We ran r²SCAN on Pd<sub>7</sub>Se<sub>2</sub> (P2<sub>1</sub>/c) and found that its bulk modulus is 145 GPa.

We ran r²SCAN on Rh<sub>4</sub>Mg<sub>3</sub>Ge (P4/mmm) and found that its bulk modulus is 152 GPa.

When Eu2OI2 (Ibam) is calculated with r2SCAN+rVV10, the bulk modulus is 32 GPa.

When V<sub>2</sub>Nb<sub>2</sub>C<sub>3</sub> (C2/m) is calculated with r²SCAN, the bulk modulus is 235 GPa.

When LuMo6S8 (R-3) is calculated with r²SCAN, the bulk modulus is 98 GPa.

When CoMgLa<sub>2</sub>Ca (P4/mmm) is calculated with r²SCAN, the bulk modulus is 38 GPa.

We ran GGA-PBEsol on AgLiCl<sub>2</sub> (I-42d) and found that its bulk modulus is 29 GPa.

When Ta2WZn (Fm-3m) is calculated with r²SCAN, the bulk modulus is 211 GPa.

We ran r²SCAN on CdP<sub>2</sub> (P2<sub>1</sub>/c) and found that its bulk modulus is 60 GPa.

When BaAgF4 (I4/mcm) is calculated with r²SCAN, the bulk modulus is 56 GPa.

We ran r²SCAN on Ir<sub>2</sub>BaB<sub>2</sub> (I4/mmm) and found that its bulk modulus is 110 GPa.

We ran r2SCAN+rVV10 on Be<sub>4</sub>ZnSe<sub>5</sub> (I-4) and found that its bulk modulus is 78 GPa.

When Ta4IrCd3 (Pmmm) is calculated with GGA-PBEsol, the bulk modulus is 179 GPa.

We ran SevenNet-0 (machine-learned potential) on BaBO<sub>3</sub> (P1) and found that its bulk modulus is 40 GPa.

When NiCu2Al (I4/mmm) is calculated with EAM (force field) (remark: doubtful: it relaxed to a cell whose proportions differ from the given one's by over 8%), the bulk modulus is 75 GPa.

We ran r2SCAN+rVV10 on CuTe2Br (P21/c) and found that its bulk modulus is 23 GPa.